Computed values

DFT-r2SCAN run on NbTiSb (Pnma, no. 62) finished: average partial charge on titanium by Bader partitioning = 1.10 e, average partial charge on niobium by Bader partitioning = 0.30 e, average partial charge on antimony by Bader partitioning = -1.40 e
DFT-r2SCAN run on amorphous Co₉B alloy (remark: a learned potential made the glass; some cells are partly ordered) finished: volumetric mass density = 8.67 g/cc
DFT-r2SCAN run on In₇Cu₄Y₃ (C2/m, no. 12) finished: colour parameter L* = 79, CIE a* = 3, b* value = 3, chroma C* = 4
DFT-r2SCAN run on CrLaPoO₆ (P-31c, no. 163) finished: mn* parallel to the (001) plane = 4.3 mₑ, effective electron mass in the c direction = 3.5 mₑ
DFT-r2SCAN run on Pd₁₂Mn₃Ge (P4/mmm, no. 123) finished: average partial charge on manganese by Bader partitioning = 0.97 e, average partial charge on palladium by Bader partitioning = -0.28 e, average partial charge on germanium by Bader partitioning = 0.49 e
DFT-r2SCAN run on PbLi₂SiSe₄ (Cm, no. 8) finished: dNN(Si–Se) = 2.27 Å, dNN(Li–Se) = 2.57 Å, dNN(Pb–Se) = 3.02 Å
DFT-PBEsol run on Al₂RuCa (P4/mmm, no. 123) finished: frequency of the lowest Γ-point optical mode (negative values denote imaginary frequencies) = 147.9 cm-1
Meep, on r2SCAN+U with the gap of HSE06 run on VSnO₄ (P-42₁m, no. 113) finished: wire-grid polarizer extinction ratio at 365 nm = 2.3 dB, TM transmittance of the wire-grid polarizer at 365 nm = 92 %
r2SCAN+rVV10 run on NiTeSe₄ (C2/m, no. 12) (remark: metallic, and in good metals electrons carry most of the heat) finished: ratio of bulk to shear moduli (K/G) = 3.00, vl = 3.10 km s⁻¹, S-wave velocity VS = 1.49 km s⁻¹, mean sound velocity vm = 1.68 km s⁻¹, θ_Debye = 176 K, glass limit of κ_lat = 0.42 W/(m K)
r2SCAN+U+rVV10 run on MnTl₂KCl₆ (P-1, no. 2) finished: EFG Vzz (K) = -1.67 ×10²¹ V/m², asymmetry parameter of the electric field gradient at K = 0.65, abs(CQ) for K = 2.43 MHz, max. NQR freq. (K) = 1.30 MHz, EFG Vzz (Tl) = -5.35 ×10²¹ V/m², asymmetry parameter of the electric field gradient at Tl = 0.41
DFT-PBEsol run on Lu₂S₂Te (Immm, no. 71) finished: hole conductivity effective mass (directional harmonic mean) = 0.292 mₑ
r2SCAN+rVV10 and r2SCAN run on Ba3OS2 (P-3m1) finished: αe = 2.60, polaron binding energy E_pol (electron) = 95 meV, electron polaron effective mass = 0.84 mₑ, Fröhlich polaron coupling constant for holes = 3.63, hole polaron stabilization energy = 134 meV, polaron mass for holes = 2.4 mₑ